Calculations on Mg2MnWO6 (R3) with harmonic phonons in HSE06 (as a correction to r2SCAN's, with PBEsol+U's Born charges) yield a harmonic ZPVE at the HSE06 level of 69.9 meV atom⁻¹, a minimum phonon frequency over cell-doubling q-points from HSE06 (negative values denote imaginary frequencies) of 86 cm⁻¹, a maximum phonon frequency (HSE06) of 836 cm⁻¹, an average force constant of oxygen (HSE06) of 229 N/m and a centroid of the O partial phonon DOS (HSE06) of 457 cm⁻¹.